r2SCAN+rVV10 predicts that BaOsO4Br (C2/m) has a net magnetization of 0.0 Bohr magnetons per atom.
r2SCAN gives Nb12N13 (C2/m) a net magnetization of 0.0 Bohr magnetons per atom.
r2SCAN predicts that MgMn6As4 (P-6m2) has a net magnetization of 0.0 Bohr magnetons per atom.
r2SCAN+rVV10 predicts that Ba6As3Se (P21/c) has a net magnetization of 0.1 Bohr magnetons per atom.
r2SCAN+rVV10 gives SrLa2MgN (P4/mmm) a net magnetization of 0.0 Bohr magnetons per atom.
r2SCAN+U predicts that TlPuF4 (P4/mmm) has a net magnetization of 0.0 Bohr magnetons per atom.
PBEsol+SOC gives a (11-20)-oriented surface of TlCrOsO6 (P312) (5.1 Å thick film) a net magnetization of 0.1 Bohr magnetons per atom.
r2SCAN predicts that Mn2Zn (I4/mmm) has a net magnetization of 0.0 Bohr magnetons per atom.
r2SCAN gives TlFeCl6 (R-3) (spin-parallel state) a net magnetization of 0.6 Bohr magnetons per atom.
r2SCAN gives Ta19O20 (I41/amd) a net magnetization of 0.0 Bohr magnetons per atom.
HSE06+D3 predicts that NaHgCdGaPo4 (I-4) has a net magnetization of 0.0 Bohr magnetons per atom.
r2SCAN+U predicts that BaSr4Fe5O15 (Cmmm) has a net magnetization of 0.8 Bohr magnetons per atom.